First-principles data

| Crystal | Symmetry | Method | Calculated E<sub>g</sub> (direct) [eV] | Quasiparticle renormalization factor Z at the VBM | QP weight at the CBM | Calculated energy gap including spin-orbit interaction [eV] | Calculated minimum vertical band gap in the presence of SOC [eV] |
|---|---|---|---|---|---|---|---|
| GaMgAgSe<sub>3</sub> | Cm, monoclinic | GW (G0W0@r2SCAN) | 1.65 | 0.76 | 0.80 | 1.59 | 1.63 |